Crystal & Symmetry & Case & Method & Remark & Result \\
\hline
Si3GeC4 & P-43m & - & PET-OMAD-S (machine-learned potential) & - & direction-averaged CLTE at 300 K 2.721 ppm/K; thermodynamic Grüneisen parameter γ$_{th}$ at 300 K 0.746; C$_{P}$(T = 300 K) 115.76 J/(mol K); entropy at 298.15 K 80.96 J/(mol K) \\
Ir$_{2}$Fe & C2/m, No. 12 & - & r²SCAN & - & E$_{hull}$ 65 meV/atom; crystal binding energy relative to isolated atoms 6.38 eV atom⁻¹; density of states at the Fermi energy 0.79 per eV per atom; Sommerfeld constant without mass enhancement 5.58 mJ/(mol K²); calculated density 17.95 g/cm3; SOC-corrected formation energy -0.082 eV atom⁻¹ \\
NiPd2Bi4 & C2/m & - & r²SCAN & - & E$_{hull}$ 31 meV/atom; crystal binding energy relative to isolated atoms 3.29 eV atom⁻¹; density of states at the Fermi energy 0.47 per eV per atom; Sommerfeld constant without mass enhancement 7.77 mJ/(mol K²); calculated density 11.25 g/cm3; SOC-corrected formation energy -0.100 eV atom⁻¹ \\
In$_{3}$Ti$_{5}$ & Fmmm, No. 69 & - & r²SCAN & - & E$_{hull}$ 40 meV/atom; crystal binding energy relative to isolated atoms 4.02 eV atom⁻¹; density of states at the Fermi energy 0.67 per eV per atom; Sommerfeld constant without mass enhancement 12.56 mJ/(mol K²); calculated density 6.38 g/cm3 \\
SnPdS$_{2}$ & R-3m, No. 166 & - & PBEsol+DMFT & - & γ 6.604 mJ/(mol K²) \\
Sr5Ga2 & Ibam & - & r²SCAN & - & E$_{hull}$ 40 meV/atom; crystal binding energy relative to isolated atoms 2.35 eV atom⁻¹; density of states at the Fermi energy 0.16 per eV per atom; Sommerfeld constant without mass enhancement 2.59 mJ/(mol K²); calculated density 3.69 g/cm3 \\
Al$_{5}$PdFeSr & Imm2, No. 44 & - & r²SCAN & - & E$_{hull}$ 59 meV/atom; crystal binding energy relative to isolated atoms 3.97 eV atom⁻¹; density of states at the Fermi energy 0.34 per eV per atom; Sommerfeld constant without mass enhancement 6.48 mJ/(mol K²); calculated density 4.29 g/cm3 \\
NiAuCaGe$_{2}$ & I-4m2, No. 119 & - & PBEsol+DMFT & - & γ 7.675 mJ/(mol K²) \\
Ti$_{2}$HfSi$_{2}$ & P4/mbm, No. 127 & (100) surface, 3.4 Å film & PBEsol+DMFT & - & γ 23.725 mJ/(mol K²) \\
Ta3Ni2 & I4/mmm & - & PBEsol+DMFT & - & γ 9.105 mJ/(mol K²) \\
WMn4Ir & F-43m & - & r²SCAN & - & E$_{hull}$ 294 meV/atom; crystal binding energy relative to isolated atoms 4.62 eV atom⁻¹; density of states at the Fermi energy 0.72 per eV per atom; Sommerfeld constant without mass enhancement 10.20 mJ/(mol K²); calculated density 13.04 g/cm3; SOC-corrected formation energy 0.053 eV atom⁻¹ \\
Al$_{4}$Ag$_{3}$Sr$_{2}$Si & P-4m2, No. 115 & - & r²SCAN & - & E$_{hull}$ 88 meV/atom; crystal binding energy relative to isolated atoms 3.38 eV atom⁻¹; density of states at the Fermi energy 0.42 per eV per atom; Sommerfeld constant without mass enhancement 9.9 mJ/(mol K²); calculated density 4.91 g/cm3 \\
Rh$_{6}$CoFe$_{2}$ & Fmmm, No. 69 & - & r²SCAN & - & E$_{hull}$ 73 meV/atom; crystal binding energy relative to isolated atoms 5.23 eV atom⁻¹; density of states at the Fermi energy 1.16 per eV per atom; Sommerfeld constant without mass enhancement 24.66 mJ/(mol K²); calculated density 10.98 g/cm3 \\
a-Y$_{40}$O$_{60}$ & - & - & r²SCAN+rVV10 & a learned potential made the glass & S$_{vib}$(300 K) 2.60 k_B per atom; zero-point energy (ZPE) 58.0 meV/atom \\
Au$_{2}$NiLa & Cmcm, No. 63 & - & r²SCAN & - & E$_{hull}$ 45 meV/atom; crystal binding energy relative to isolated atoms 4.48 eV atom⁻¹; density of states at the Fermi energy 0.51 per eV per atom; Sommerfeld constant without mass enhancement 4.84 mJ/(mol K²); calculated density 12.46 g/cm3; SOC-corrected formation energy -0.635 eV atom⁻¹ \\
GaCr$_{8}$Ta$_{3}$ & P3m1, No. 156 & - & r²SCAN & - & E$_{hull}$ 193 meV/atom; crystal binding energy relative to isolated atoms 4.44 eV atom⁻¹; density of states at the Fermi energy 0.51 per eV per atom; Sommerfeld constant without mass enhancement 14.4 mJ/(mol K²); calculated density 10.64 g/cm3; SOC-corrected formation energy 0.112 eV atom⁻¹ \\